Formula  Symmetry  Method  Result
LaAl₄  I4/mmm  PBE+D3(BJ)  unit cell volume (10 atoms) 205.7 Å³
YAlN₂  P2/m  GGA-PBEsol  unit cell volume 138.4 Å³; number of formula units Z 3
MoPd₈  I4/mmm  r²SCAN  volume of the conventional unit cell 267.5 Å³; number of formula units Z 2
TiCoGe₂Si₂  R3m  r²SCAN  conventional cell volume (hexagonal axes) 275.8 Å³; number of atoms in the cell 18
IrRh₂Pt  P4/mmm  r²SCAN+SOC  cell volume (4 atoms) 56.94 Å³
Mg₂IrH₆  Fm3̄m  r²SCAN  unit cell volume (36 atoms) 289.1 Å³; volume per atom 8.030 Å³
Zr2BeP2  P63/mmc  rev-vdW-DF2  volume of the conventional unit cell (Z = 2) 154.5 Å³
KC₈Br  Pmmm  r²SCAN  unit cell volume 153.4 Å³; number of formula units Z 1; volume per atom 15.34 Å³